crystal, space group, functional, result
AgAu4Ga, Imma, r2SCAN, average net Bader charge per Ag atom 0.24 e; average net Bader charge per Au atom -0.25 e; average net Bader charge per Ga atom 0.77 e
SrCuAs2, I4/mmm, r2SCAN, average net Bader charge per Sr atom 1.41 e; average net Bader charge per Cu atom 0.19 e; average net Bader charge per As atom -0.80 e
Au2Cu2ZrMg2Sc, P-4m2, r2SCAN, average net Bader charge per Sc atom 1.59 e; average net Bader charge per Mg atom 1.58 e; average net Bader charge per Zr atom 1.58 e; average net Bader charge per Cu atom -1.03 e; average net Bader charge per Au atom -2.13 e
Zr4Ni2Ga5, P2/m, r2SCAN, average net Bader charge per Zr atom 1.40 e; average net Bader charge per Ni atom -1.16 e; average net Bader charge per Ga atom -0.66 e
AcP3N6, Ibam, r2SCAN, average net Bader charge per Ac atom 2.33 e; average net Bader charge per P atom 3.44 e; average net Bader charge per N atom -2.11 e
C13H9NOS, P21, r2SCAN+rVV10, average net Bader charge per C atom 0.13 e; average net Bader charge per H atom 0.07 e; average net Bader charge per O atom -1.20 e; average net Bader charge per N atom -1.28 e; average net Bader charge per S atom 0.22 e
CaH4P2O4, C2/c, r2SCAN+rVV10, average net Bader charge per Ca atom 1.67 e; average net Bader charge per H atom -0.58 e; average net Bader charge per P atom 3.44 e; average net Bader charge per O atom -1.56 e
Ga4La3Ge2, C2/m, r2SCAN, average net Bader charge per La atom 1.41 e; average net Bader charge per Ga atom -0.55 e; average net Bader charge per Ge atom -1.03 e
BiTl2SbTe4, P2/m, r2SCAN+rVV10, average net Bader charge per Tl atom 0.44 e; average net Bader charge per Bi atom 0.81 e; average net Bader charge per Sb atom 0.66 e; average net Bader charge per Te atom -0.59 e
Mo2VInO8, P-3m1, r2SCAN+U, average net Bader charge per In atom 0.94 e; average net Bader charge per V atom 2.09 e; average net Bader charge per Mo atom 2.76 e; average net Bader charge per O atom -1.07 e
WNa6O6, R-3, r2SCAN, average net Bader charge per Na atom 0.86 e; average net Bader charge per W atom 3.10 e; average net Bader charge per O atom -1.38 e
IrTeI, P21/m, r2SCAN+rVV10, average net Bader charge per Ir atom -0.20 e; average net Bader charge per Te atom 0.31 e; average net Bader charge per I atom -0.11 e
CuTl2I2F2, P-1, r2SCAN+U+rVV10, average net Bader charge per Tl atom 0.75 e; average net Bader charge per Cu atom 1.02 e; average net Bader charge per I atom -0.49 e; average net Bader charge per F atom -0.77 e
Mo3WV3, P21/m, r2SCAN, average net Bader charge per V atom 0.63 e; average net Bader charge per W atom -0.89 e; average net Bader charge per Mo atom -0.33 e
In3Rh4Ta, P4/mmm, r2SCAN, average net Bader charge per Ta atom 1.35 e; average net Bader charge per Rh atom -0.82 e; average net Bader charge per In atom 0.64 e
Ru2LaCaGe2, P4mm, r2SCAN, average net Bader charge per Ca atom 1.34 e; average net Bader charge per La atom 1.34 e; average net Bader charge per Ru atom -0.69 e; average net Bader charge per Ge atom -0.65 e